{"compound": "SrCa3Ge6", "space_group": "Pm", "method": "vdW-DF-cx", "remark": "doubtful: it includes the strain energy of another functional's geometry", "formation energy from the elements [eV per atom]": -0.37}
{"compound": "CaTaO3", "space_group": "Imma", "method": "MACE-MPA-0 (machine-learned potential)", "formation energy from the elements [eV per atom]": -2.98}
{"compound": "Mg5Si3", "space_group": "P4/ncc", "method": "r²SCAN", "formation energy from the elements [eV per atom]": -0.06}
{"compound": "Sc3BN", "space_group": "P-3m1", "method": "r²SCAN", "formation energy from the elements [eV per atom]": -1.12}
{"compound": "CrP", "space_group": "Cmcm", "lab value": "CrP (Pnma): formation enthalpy -106.7 kJ/mol (298 K, relative to red phosphorus)", "method": "HSE06", "formation energy from the elements [eV per atom]": 0.21}
{"compound": "YPdAu4", "space_group": "F-43m", "method": "r²SCAN-L", "formation energy from the elements [eV per atom]": -0.45}
{"compound": "CBr3F", "space_group": "Pnma", "method": "r²SCAN+rVV10", "formation energy from the elements [eV per atom]": -0.31}
{"compound": "SrSnO3", "space_group": "R-3", "method": "r²SCAN", "formation energy from the elements [eV per atom]": -2.45}
{"compound": "TaCo", "space_group": "P4/nmm", "method": "PBEsol", "remark": "doubtful: it relaxed to a cell whose proportions differ from the given one's by over 8%", "formation energy from the elements [eV per atom]": -0.11}
{"compound": "Mn3CrO6", "space_group": "R-3", "method": "r²SCAN+U", "formation energy from the elements [eV per atom]": -2.06}
{"compound": "tetragonal spinel LiZnNbO4", "space_group": "P4322", "method": "LDA", "formation energy from the elements [eV per atom]": -2.53}
{"compound": "TiCo3B2", "space_group": "P6/mmm", "method": "r²SCAN", "formation energy from the elements [eV per atom]": -0.37}
{"compound": "Hf6Si2BC", "space_group": "C2/m", "method": "PET-OMat-S (machine-learned potential)", "formation energy from the elements [eV per atom]": -0.72}
{"compound": "Mg2Ag2Ga2Se3S3", "space_group": "P1", "method": "PBEsol", "formation energy from the elements [eV per atom]": -0.73}
{"compound": "In2NCl2", "space_group": "C2/m", "method": "r²SCAN+rVV10", "formation energy from the elements [eV per atom]": -0.75}
{"compound": "C4H4O2", "space_group": "P21", "method": "r²SCAN+rVV10", "formation energy from the elements [eV per atom]": -0.28}
{"compound": "EuAg2Si2", "space_group": "I4/mmm", "method": "r²SCAN", "formation energy from the elements [eV per atom]": -0.38}
{"compound": "IrCu7", "space_group": "Fm-3m", "method": "MS2", "remark": "doubtful: it includes the strain energy of another functional's geometry", "formation energy from the elements [eV per atom]": 0.04}
{"compound": "K5AuSb2", "space_group": "R-3m", "method": "r²SCAN+rVV10", "formation energy from the elements [eV per atom]": -0.58}
{"compound": "Ba2Mo2N5", "space_group": "C2/m", "method": "r²SCAN", "formation energy from the elements [eV per atom]": -0.86}
{"compound": "Sm3Fe4Ge13", "space_group": "Pm-3n", "system": "no spin", "method": "r²SCAN", "formation energy from the elements [eV per atom]": -0.20}
{"compound": "YTe", "space_group": "P-6m2", "method": "OFR2", "formation energy from the elements [eV per atom]": -1.43}
{"compound": "Zr2GeTe", "space_group": "P63/mmc", "method": "r²SCAN", "formation energy from the elements [eV per atom]": -0.78}
{"compound": "CsAcTiO4", "space_group": "P21/m", "method": "r²SCAN", "formation energy from the elements [eV per atom]": -3.13}